First-principles data

the study of a defect (r2SCAN, along one configuration coordinate) predicts that In on V's site in Bi24V2O41 (space group P222) has a defect luminescence FWHM at 300 K of 0.47 eV and a defect Huang-Rhys factor S of 13.6.